Q: What does r²SCAN give for Sr₂NiRh₃ (space group R-3m) (remark: metallic, and in good metals electrons carry most of the heat)?
A: The bulk over shear modulus is 2.78, the longitudinal sound speed is 4.37 km/s, the transverse sound speed is 2.16 km/s, the mean sound speed is 2.42 km/s, the Debye temperature is 273 K and the minimum lattice thermal conductivity is 0.69 W/(m K).

Task: estimate the r²SCAN result for CuAuSn (space group I4/mmm).
Answer: phonon energy below which half of the resistivity at 77 K lies 6.7 meV

Q: What does r²SCAN give for LaVSe₃ (space group Pnma)?
A: The quadrupole coupling size (V) is 1.95 MHz and the highest NQR line (V) is 0.387 MHz.

Q: What does PET-OMat-S (machine-learned potential) give for the VPt₅Ni₆ (001) surface (space group Immm) (5.6 Å thick layer)?
A: The surface energy is 1.95 J/m².

Q: What does r²SCAN with HSE06 band edges give for a vanadium-on-La substitution in LaAgOTe (space group P4/nmm) (remark: further charges may be stable)?
A: The emission width at 300 K (electron capture at charge 0) is 0.55 eV.

Q: What does r²SCAN+rVV10 shifted to the HSE06 gap give for Rb₂PdI₄ (space group P4/mmm)?
A: The refractive index at 589 nm (across c) is 2.24 and the refractive index at 589 nm (along c) is 1.76.

Task: estimate the PET-OMat-S (machine-learned potential) result for Y₂HfGa₅ (space group I4mm).
Answer: lowest optical phonon at the zone centre (negative if imaginary) 47.09 cm⁻¹

Task: estimate the DD-r²SCANH result for KBiTi₂O₆ (space group P4mm).
Answer: calculated smallest direct gap 4.655 eV
In experiments on K0.5Bi0.5TiO3 (alloy, P4mm), the optical gap is 3.01 eV (ceramic, direct, (αhν)^2 plot, UV-visible Tauc plot).

Q: What does r²SCAN give for Ag₂CdPbS₃Te (space group Cm)?
A: The energy of formation is -0.30 eV per atom.

Q: What does r²SCAN give for Ba3In2Al2 (space group C2/m) (remark: metallic, and in good metals electrons carry most of the heat)?
A: The bulk over shear modulus is 1.57, the longitudinal sound speed is 3.37 km/s, the transverse sound speed is 1.98 km/s, the mean sound speed is 2.19 km/s, the Debye temperature is 196 K and the minimum lattice thermal conductivity is 0.37 W/(m K).

Task: estimate the r²SCAN result for Ca₃SiH₂ (space group Cmcm).
Answer: electron mass (along c) 0.15 m_e, electron mass (along a) 0.76 m_e and electron mass (along b) 0.77 m_e

Q: What does r²SCAN give for ScAu (space group Cmcm)?
A: The interband ε2 (0.5 eV) is 53, the interband ε2 (0.75 eV) is 55, the interband ε2 (1 eV) is 50, the interband ε2 (1.25 eV) is 30, the interband ε2 (1.5 eV) is 21 and the interband ε2 (2 eV) is 12.

Task: estimate the HSE06 with spin–orbit coupling result for electron transport in CaAl₂Ge₂ (space group P-3m1).
Answer: highest power factor over relaxation time (with a coefficient of at least 100 microvolt per K, 600 K) 37 ×10¹⁰ W/(m K² s) and highest power factor over relaxation time (with a coefficient of at least 100 microvolt per K, 900 K) 70 ×10¹⁰ W/(m K² s)

Q: What does GGA-PBEsol give for Cs₂Ac₂SeS₃ (space group Pm)?
A: The transverse speed of sound in a polycrystal is 1.883 km/s and the elastic Debye temperature is 191.4 K.

Q: What does revTPSS give for MgBeGe2P4 (space group I-4) (remark: doubtful: it includes the strain energy of another functional's geometry)?
A: The energy of formation is -0.27 eV per atom.

Task: estimate the r²SCAN+rVV10 result for C₁₆H₁₂ClFO₂S (space group P-1).
Answer: electrons per atom (filled shells, S 3p) 2.8, band centre from the valence band top (filled shells, S 3p) -5.24 eV, electrons per atom (filled shells, Cl 3p) 5.1, band centre from the valence band top (filled shells, Cl 3p) -3.31 eV, electrons per atom (filled shells, F 2p) 5.3 and band centre from the valence band top (filled shells, F 2p) -6.28 eV

Q: What does HSE give for ScNpO3 (space group Pnma)?
A: The calculated band gap is 3.10 eV.

Task: estimate the r²SCAN result for Ta₃Al₅ (space group Cmmm).
Answer: states at the Fermi level per eV per atom of its element (Ta 5d) 0.68 and states at the Fermi level per eV per atom of its element (Al 3p) 0.14

Q: What does r²SCAN give for TbMo6Se8 (space group R-3) (remark: metallic, and in good metals electrons carry most of the heat)?
A: The bulk over shear modulus is 2.02, the longitudinal sound speed is 4.26 km/s, the transverse sound speed is 2.32 km/s, the mean sound speed is 2.59 km/s, the Debye temperature is 281 K and the minimum lattice thermal conductivity is 0.66 W/(m K).

Q: What does r²SCAN shifted to the HSE06 gap give for Ca5Al2Si2N8 (space group Pbcn)?
A: The refractive index at 589 nm (along a) is 2.17, the refractive index at 589 nm (along b) is 2.21 and the refractive index at 589 nm (along c) is 2.17.

Q: What does r²SCAN give for Pb₅HfTi₄O₁₅ (space group Cm)?
A: The nearest neighbours (Ti–O) is 1.74 Å, the nearest neighbours (Hf–O) is 1.93 Å and the nearest neighbours (Pb–O) is 2.46 Å.

Task: estimate the r²SCAN result for Sc2Nb5C5 (space group P-1).
Answer: shear modulus 125 GPa and Young's modulus 310 GPa

Task: estimate the r²SCAN result for Ag2IrO5 (space group C2/c).
Answer: permittivity at 633 nm (ε1) -6.3 and permittivity at 633 nm (ε2) 9.1

Task: estimate the r²SCAN result for Zr6GaSi (space group P-6m2).
Answer: volume 20.3 Å³ per atom

Q: What does r²SCAN+rVV10 give for Rb₃PrSm₂Se₆ (space group C2/m)?
A: The energy of formation is -2.03 eV per atom.

Task: estimate the SCAN result for LaRu4P12 (space group Im-3).
Answer: energy of formation -0.76 eV per atom

Q: What does r²SCAN give for SrB₂SiO₆ (space group R-3) (in the unit cell of CaB₂SiO₆)?
A: The lowest optical phonon at the zone centre (negative if imaginary) is 166.1 cm⁻¹.

Task: estimate the HSE12s result for Zn₂Si (space group Fm-3m) (-2% (001) biaxial strain).
Answer: lowest optical phonon at the zone centre (negative if imaginary) 133.9 cm⁻¹

Task: estimate the B3LYP result for iridium triarsenide (space group Im-3).
Answer: isotropic shear modulus 93.2 GPa, isotropic Young's modulus 225 GPa, isotropic Poisson's ratio 0.207, elastic constant C11 261 GPa, elastic constant C12 61.6 GPa and elastic constant C13 61.6 GPa

Task: estimate the HSE06 with spin–orbit coupling result for CdIn₄P₄S (space group R3m).
Answer: undoped conductivity over relaxation time (900 K) 0.0015 ×10¹⁸ per Ω m s

Q: What does r²SCAN give for NiIr3Si2 (space group P-4m2)?
A: The absorption of a small sphere in water (400 to 700 nm) is 24 μm²/μm³ and the absorption of a small sphere in water (700 to 1350 nm) is 3.2 μm²/μm³.

Q: What does r²SCAN give for Sr3Ca4Sn3N2 (space group Cmmm)?
A: The absorption of a small sphere in water (400 to 700 nm) is 12 μm²/μm³ and the absorption of a small sphere in water (700 to 1350 nm) is 3.3 μm²/μm³.